| Crystal | Symmetry | Theory | Remark | Magnetic moment per formula unit [μB] |
|---|---|---|---|---|
| Cu₄MoO₅ | P2₁ | r²SCAN | - | 0.00 |
| CuSi₂O₅ | Imma | r²SCAN | the magnetic order is undecided | 1.00 |
| InGaSnO₅ | Pnma | HSE | - | 0.00 |
| MnFeZn2 | Fm-3m | HSE | another spin order may be lower | 6.69 |
| Mn₂SbO₄ | P1̄ | PBE+U | another spin order may be lower | 5.00 |
| Rh(BF4)F2 | C2/m | r²SCAN | - | 0.00 |
| Rb₂B₁₂H₁₂ | Fm3̄ | r²SCAN | - | 0.00 |
| LiBa₄Ta₃O₁₂ | Im3̄m | r²SCAN | - | 0.00 |
| SrRu₂Te₅ | Cmcm | r²SCAN | - | 0.00 |
| Hg₃SbBr₂Cl | Pm | r²SCAN+rVV10 | - | 0.00 |
| NaBaCr₂F₉ | P2₁/c | r²SCAN+U | the magnetic order is undecided | 0.00 |
| Ag₂HfIrO₅ | P2₁ | r²SCAN | the magnetic order is undecided | 0.47 |
| TaW | Cmmm | r²SCAN | - | 0.00 |
| Ag₂RuBr₆ | Fm3̄m | DFT-LDA | not the ground state | 1.26 |
| TiCrIrZn | F4̄3m | vdW-DF-cx+SOC | another spin order may be lower | 2.92 |
| TiCrP₈ | C2 | HSE | another spin order may be lower | 1.99 |